Simulation summary

| Formula | Symmetry | Theory | Result |
|---|---|---|---|
| B5P2AsSb2 | C2 | PBEsol | volume of the conventional unit cell 283.4 Å³; number of atoms in the cell 20 |
| Sr2LaNbO6 | P4/mmm | MACE-MPA-0 (machine-learned potential) | volume of the conventional unit cell 165.3 Å³; number of atoms in the cell 10 |
| Cr3GeC | Cmcm | r2SCAN | unit cell volume (20 atoms) 236.0 Å³ |
| Zr2MoN3 | P-3m1 | WC | cell volume V (Z = 1) 67.56 Å³ |
| V2SeS | Pmmn | PET-OMAD-S (machine-learned potential) | conventional cell volume (8 atoms) 112.3 Å³; volume per atom 14.03 Å³ |
| PtPd2Sn | P4/mmm | r2SCAN | unit cell volume (Z = 1) 64.66 Å³; volume per atom 16.16 Å³ |
| Pr2PbN | P63/mmc | r2SCAN | unit-cell volume 198.1 Å³; number of atoms in the cell 8 |
| Co6NiTa2V2 | P3m1 | BEEF-vdW | cell volume 139.4 Å³; number of formula units Z 1; volume per atom 12.68 Å³ |